{"formula": "ScSb₃Se₂Te₄", "sg": "R3m", "xc": "LDA", "cell volume (hexagonal axes) [Å³]": 861.9, "number of formula units Z": 3, "volume per atom [Å³]": 28.73}
{"formula": "Mn₂SSe", "sg": "R-3m", "xc": "MACE-MPA-0 (machine-learned potential)", "remark": "not the ground state", "cell volume (hexagonal axes) [Å³]": 222.5, "number of atoms in the cell": 12}
{"formula": "BiSbIn₂O₆", "sg": "R3", "xc": "HSE06", "cell volume (hexagonal axes) [Å³]": 457.8, "number of formula units Z": 3, "volume per atom [Å³]": 15.26}
{"formula": "barium fluoroberyllate", "sg": "I4₁/amd", "xc": "r2SCAN+rVV10", "cell volume (24 atoms) [Å³]": 376.6}
{"formula": "Tl5Nb2S4Cl9", "sg": "Immm", "xc": "r2SCAN+rVV10", "cell volume [Å³]": 1024, "number of atoms in the cell": 40, "volume per atom [Å³]": 25.61}
{"formula": "ZnCu₂Cd₃O₆", "sg": "C2", "xc": "MACE-MPA-0 (machine-learned potential)", "cell volume (24 atoms) [Å³]": 420.2}
{"formula": "C₂PCl₉", "sg": "R-3m", "xc": "r2SCAN+rVV10", "cell volume (hexagonal axes) [Å³]": 1593, "number of formula units Z": 6}
{"formula": "Ta₂MgSe₃S", "sg": "Pmn2₁", "xc": "PET-MAD-S 1.6+D3(BJ) (machine-learned potential)", "cell volume (Z = 2) [Å³]": 275.5}
{"formula": "TiHf₃Ca₄O₁₁", "sg": "Pm", "xc": "r2SCAN", "cell volume [Å³]": 251.8, "number of formula units Z": 1}
{"formula": "CuNbSi", "sg": "I4/mmm", "xc": "r2SCAN", "cell volume [Å³]": 167.4, "number of formula units Z": 4}
{"formula": "LiCsCl₂", "sg": "I-4m2", "xc": "r2SCAN+rVV10", "cell volume (8 atoms) [Å³]": 216.1}
{"formula": "SnCaN₂", "sg": "I-42d", "xc": "r2SCAN", "cell volume (16 atoms) [Å³]": 252.5, "volume per atom [Å³]": 15.78}
{"formula": "ZnCd₂MgSO₃", "sg": "Pm", "xc": "r2SCAN", "cell volume (8 atoms) [Å³]": 125.9, "volume per atom [Å³]": 15.73}
{"formula": "LuLi₃Br₆", "sg": "R3", "xc": "PBEsol+D3", "cell volume (hexagonal axes) [Å³]": 720.0, "number of formula units Z": 3}
{"formula": "zinc blende aluminum arsenide", "xc": "r2SCAN+rVV10", "cell volume (Z = 4) [Å³]": 181.8}
{"formula": "Ag3VO4", "sg": "I-42d", "xc": "r2SCAN", "cell volume (Z = 4) [Å³]": 449.3}
{"formula": "Mg₂Cd₂S₃Te", "sg": "R3m", "xc": "r2SCAN", "cell volume (hexagonal axes) [Å³]": 629.7, "number of formula units Z": 3, "volume per atom [Å³]": 26.24}
{"formula": "NiTiSi₂", "sg": "Pmn2₁", "xc": "PBEsol", "cell volume (Z = 2) [Å³]": 101.6}
{"formula": "In₂Au₂Sr", "sg": "P4/nmm", "xc": "HSE12s", "cell volume (10 atoms) [Å³]": 252.8}
{"formula": "Th₆AsSe₂S₃", "sg": "C2/m", "xc": "r2SCAN", "cell volume [Å³]": 599.8, "number of formula units Z": 2}
{"formula": "In4P2AsSb", "sg": "R3m", "xc": "MACE-MPA-0 (machine-learned potential)", "cell volume (hexagonal axes, 24 atoms) [Å³]": 709.9}
{"formula": "C₁₀H₁₄MgN₄O₈", "sg": "P-1", "xc": "rVV10", "cell volume [Å³]": 343.2, "number of atoms in the cell": 37}
{"formula": "AuCuIn2Se2Te2", "sg": "C2", "xc": "PET-OMAD-S+D3(BJ) (machine-learned potential)", "cell volume (16 atoms) [Å³]": 436.8}
{"formula": "FeCa₂O₄", "sg": "Pbam", "xc": "r2SCAN+U", "cell volume (14 atoms) [Å³]": 167.2, "volume per atom [Å³]": 11.94}
{"formula": "ZnGeN2", "sg": "R3m", "xc": "PET-MAD-S 1.6+D3(BJ) (machine-learned potential)", "cell volume (hexagonal axes) [Å³]": 136.7, "number of atoms in the cell": 12}
{"formula": "antimony(III) telluride", "sg": "R-3m", "xc": "r2SCAN+D4", "cell volume (hexagonal axes, 15 atoms) [Å³]": 494.9, "volume per atom [Å³]": 32.99}
{"formula": "MgNa₂Si₅O₁₂", "sg": "P2/c", "xc": "r2SCAN", "cell volume (40 atoms) [Å³]": 406.4}
{"formula": "AlGa₂InP₄", "sg": "Pm", "xc": "PBEsol", "cell volume [Å³]": 171.7, "number of formula units Z": 1}
{"formula": "magnesium metal", "sg": "C2/m", "xc": "PBEsol", "cell volume [Å³]": 135.3, "number of atoms in the cell": 6}
{"formula": "Al₅Ni", "sg": "C2/m", "xc": "PBE", "cell volume (Z = 2) [Å³]": 180.0}
{"formula": "Sn₂Hf₂C", "sg": "P6₃/mmc", "xc": "r2SCAN", "cell volume (Z = 2) [Å³]": 191.9, "volume per atom [Å³]": 19.19}
{"formula": "HgAg₂SiSe₄", "sg": "Pmn2₁", "xc": "r2SCAN", "cell volume (16 atoms) [Å³]": 412.9}